DFT-r2SCAN gives Sc₅NiPd₂ (space group Pbam) a ΔHf of -0.56 eV/atom.
DFT-r2SCAN predicts that Sr4CaNb3O12 (space group Im-3m) has a ΔHf of -3.13 eV/atom.
vdW-DF predicts that TeAsI (space group P3m1) has a ΔHf of -0.30 eV/atom.
r²SCAN+rVV10 gives Ag₂Mg₃Br₈ (space group C2/m) a ΔHf of -1.28 eV/atom.
DFT-r2SCAN gives BaRuSn₃ (space group I4mm) a ΔHf of -0.41 eV/atom.
DFT-r2SCAN predicts that CsTc(PO₄)₂ (space group R-3) has a ΔHf of -2.15 eV/atom.
r²SCAN+U gives La₃AgFe₄O₁₂ (space group Pm) a ΔHf of -2.32 eV/atom.
DFT-r2SCAN gives Bi₂ReO₆ (space group Aea2) a ΔHf of -1.54 eV/atom.
DFT-r2SCAN gives La2In2Si (space group Cmcm) a ΔHf of -0.68 eV/atom.
r²SCAN+D4 gives yttrium gallium garnet (Y₃Ga₅O₁₂) a ΔHf of -2.87 eV/atom.
DFT-r2SCAN predicts that RhIr2 (space group P-3m1) has a ΔHf of -0.02 eV/atom.
r²SCAN+U gives Y2MnCrO6 (space group P21/c) a ΔHf of -3.13 eV/atom.
DFT-r2SCAN predicts that ZnAl₄As₄Se (space group Pmn2₁) has a ΔHf of -0.67 eV/atom.
AM05 predicts that Zr₂GaSb₃ (space group P-4m2) (remark: doubtful: it includes the strain energy of another functional's geometry) has a ΔHf of -0.64 eV/atom.
PET-MAD-S 1.6 (machine-learned potential) predicts that Pt₃TaTeSe₇ (space group Pm) (remark: doubtful: it includes the strain energy of another functional's geometry) has a ΔHf of -0.54 eV/atom.
PET-MAD-S 1.6 (machine-learned potential) gives InGa₂AsSb₂ (space group I-4m2) a ΔHf of -0.25 eV/atom.
r²SCAN+D3(BJ) gives Nb2ReS4Se2 (space group P3m1) (remark: doubtful: it includes the strain energy of another functional's geometry) a ΔHf of -0.92 eV/atom.
DFT-r2SCAN predicts that RbCrF₆ (space group R-3) has a ΔHf of -2.71 eV/atom.
r²SCAN+rVV10 predicts that C₁₇H₁₅ClN₂O₅ (space group P-1) has a ΔHf of -0.17 eV/atom.
DFT-HSE06 predicts that ScZr2Al (space group I-4m2) has a ΔHf of -0.25 eV/atom.
MACE-MPA-0+D3(BJ) (machine-learned potential) gives Sr₂InO₃Cl (space group P4/nmm) a ΔHf of -2.53 eV/atom.
DFT (LDA) gives Li2HgCl3I (space group P1) a ΔHf of -1.36 eV/atom.
DFT-PBE gives GdB₆ (space group Pm-3m) a ΔHf of -0.46 eV/atom.
r²SCAN+rVV10 predicts that β-TiPt has a ΔHf of -0.84 eV/atom.